First-principles data

Crystal & Space group & experimental value & Functional & Result \\
\hline
AlPt3La2Si4 & P-4m2, tetragonal & - & r2SCAN & energy above hull 16 meV/atom; cohesive energy 5.81 eV/atom; states at Fermi level 0.34 per eV per atom; unenhanced Sommerfeld coefficient 8.0 mJ/(mol K²); density 9.05 g/cm³; formation energy with spin-orbit coupling -1.092 eV/atom \\
Al4IrRh2Ni & R-3m, rhombohedral & - & r2SCAN & energy above hull 39 meV/atom; cohesive energy 5.60 eV/atom; states at Fermi level 0.31 per eV per atom; unenhanced Sommerfeld coefficient 5.76 mJ/(mol K²); density 9.00 g/cm³; formation energy with spin-orbit coupling -0.965 eV/atom \\
Pt2SrP2 & P4/nmm, tetragonal & - & r2SCAN & energy above hull 139 meV/atom; cohesive energy 4.90 eV/atom; states at Fermi level 0.66 per eV per atom; unenhanced Sommerfeld coefficient 7.75 mJ/(mol K²); density 9.93 g/cm³; formation energy with spin-orbit coupling -0.900 eV/atom \\
InHg10Ba3 & Immm, orthorhombic & - & r2SCAN & energy above hull 1 meV/atom; cohesive energy 1.40 eV/atom; states at Fermi level 0.45 per eV per atom; unenhanced Sommerfeld coefficient 14.8 mJ/(mol K²); density 10.45 g/cm³; formation energy with spin-orbit coupling -0.500 eV/atom \\
In3ZnMg6 & P21/m, monoclinic & - & r2SCAN & energy above hull 49 meV/atom; cohesive energy 1.98 eV/atom; states at Fermi level 0.37 per eV per atom; unenhanced Sommerfeld coefficient 8.7 mJ/(mol K²); density 4.28 g/cm³ \\
Au5Zn3 & P4/mmm & - & r2SCAN & energy above hull 8 meV/atom; cohesive energy 2.87 eV/atom; states at Fermi level 0.23 per eV per atom; unenhanced Sommerfeld coefficient 4.32 mJ/(mol K²); density 15.22 g/cm³; formation energy with spin-orbit coupling -0.188 eV/atom \\
GaAg3 & P-6m2, hexagonal & - & r2SCAN & energy above hull 23 meV/atom; cohesive energy 2.85 eV/atom; states at Fermi level 0.23 per eV per atom; unenhanced Sommerfeld coefficient 2.20 mJ/(mol K²); density 9.59 g/cm³ \\
SnCoTh & P-62m, hexagonal & - & r2SCAN & energy above hull 0.0 meV/atom; cohesive energy 5.08 eV/atom; states at Fermi level 0.27 per eV per atom; unenhanced Sommerfeld coefficient 1.89 mJ/(mol K²); density 10.8 g/cm³; formation energy with spin-orbit coupling -0.447 eV/atom \\
NbNi2B4 & Immm & - & r2SCAN & energy above hull 34 meV/atom; cohesive energy 6.24 eV/atom; states at Fermi level 0.39 per eV per atom; unenhanced Sommerfeld coefficient 6.51 mJ/(mol K²); density 6.99 g/cm³ \\
Zn6Ir5Ni & Cmmm, orthorhombic & - & r2SCAN & energy above hull 49 meV/atom; cohesive energy 4.29 eV/atom; states at Fermi level 0.51 per eV per atom; unenhanced Sommerfeld coefficient 14.5 mJ/(mol K²); density 14.73 g/cm³; formation energy with spin-orbit coupling -0.183 eV/atom \\
Ga2PdYb & Cmcm, orthorhombic & - & r2SCAN & energy above hull 0.0 meV/atom; cohesive energy 3.72 eV/atom; states at Fermi level 0.91 per eV per atom; unenhanced Sommerfeld coefficient 8.60 mJ/(mol K²); density 9.49 g/cm³; formation energy with spin-orbit coupling -0.778 eV/atom \\
Zn3RhCa3 & C2/m, monoclinic & - & r2SCAN & energy above hull 27 meV/atom; cohesive energy 2.66 eV/atom; states at Fermi level 0.64 per eV per atom; unenhanced Sommerfeld coefficient 10.57 mJ/(mol K²); density 4.25 g/cm³ \\
BiPd6Y12 & Im-3, cubic & - & r2SCAN & energy above hull 24 meV/atom; cohesive energy 4.71 eV/atom; states at Fermi level 0.53 per eV per atom; unenhanced Sommerfeld coefficient 23.8 mJ/(mol K²); density 6.32 g/cm³; formation energy with spin-orbit coupling -0.682 eV/atom \\
Zn3PtSc4 & P4/mmm, tetragonal & - & r2SCAN & energy above hull 12 meV/atom; cohesive energy 3.92 eV/atom; states at Fermi level 0.66 per eV per atom; unenhanced Sommerfeld coefficient 12.48 mJ/(mol K²); density 6.50 g/cm³; formation energy with spin-orbit coupling -0.643 eV/atom \\
ZnCe & Pm-3m, cubic & Sommerfeld coefficient = 19 mJ/(mol K²) (CsCl type, low-temperature value, magnetically ordered state) & r2SCAN & energy above hull 25 meV/atom; cohesive energy 2.96 eV/atom; states at Fermi level 1.50 per eV per atom; unenhanced Sommerfeld coefficient 7.10 mJ/(mol K²); density 6.85 g/cm³ \\
BaAuZn & Immm & - & r2SCAN & energy above hull 21 meV/atom; cohesive energy 2.88 eV/atom; states at Fermi level 0.58 per eV per atom; unenhanced Sommerfeld coefficient 4.08 mJ/(mol K²); density 7.91 g/cm³; formation energy with spin-orbit coupling -0.571 eV/atom \\
CuPd15Fe4 & P4/mmm, tetragonal & - & r2SCAN & energy above hull 18 meV/atom; cohesive energy 4.34 eV/atom; states at Fermi level 0.63 per eV per atom; unenhanced Sommerfeld coefficient 29.6 mJ/(mol K²); density 10.91 g/cm³ \\
Ta4VMo5 & P4/mmm & - & r2SCAN & energy above hull 31 meV/atom; cohesive energy 6.63 eV/atom; states at Fermi level 0.64 per eV per atom; unenhanced Sommerfeld coefficient 15.1 mJ/(mol K²); density 12.87 g/cm³; formation energy with spin-orbit coupling -0.170 eV/atom \\
Sr2MgSn2 & C2/m & - & r2SCAN & energy above hull 37 meV/atom; cohesive energy 3.05 eV/atom; states at Fermi level 0.10 per eV per atom; unenhanced Sommerfeld coefficient 1.20 mJ/(mol K²); density 4.55 g/cm³; formation energy with spin-orbit coupling -0.683 eV/atom \\
AuAgP4 & Cmmm, orthorhombic & - & r2SCAN & energy above hull 64 meV/atom; cohesive energy 3.35 eV/atom; states at Fermi level 0.24 per eV per atom; unenhanced Sommerfeld coefficient 3.42 mJ/(mol K²); density 6.04 g/cm³; formation energy with spin-orbit coupling -0.047 eV/atom \\
SnPt5 & C2/m, monoclinic & - & r2SCAN & energy above hull 36 meV/atom; cohesive energy 5.50 eV/atom; states at Fermi level 0.81 per eV per atom; unenhanced Sommerfeld coefficient 11.46 mJ/(mol K²); density 18.96 g/cm³; formation energy with spin-orbit coupling -0.198 eV/atom \\
Cs2NpIr3O12 & R-3m & - & r2SCAN & energy above hull 6 meV/atom; cohesive energy 4.95 eV/atom; states at Fermi level 0.33 per eV per atom; unenhanced Sommerfeld coefficient 13.9 mJ/(mol K²); density 7.63 g/cm³; formation energy with spin-orbit coupling -1.589 eV/atom \\
Pd3Sr2Si2 & C2/m, monoclinic & - & r2SCAN & energy above hull 76 meV/atom; cohesive energy 4.32 eV/atom; states at Fermi level 0.23 per eV per atom; unenhanced Sommerfeld coefficient 3.78 mJ/(mol K²); density 6.16 g/cm³ \\
ErSi2 & Cmcm, orthorhombic & ErSi2 (P6/mmm): density = 7.31 g/cm³ (X-ray density) & r2SCAN & energy above hull 111 meV/atom; states at Fermi level 0.41 per eV per atom; unenhanced Sommerfeld coefficient 2.88 mJ/(mol K²); density 6.35 g/cm³ \\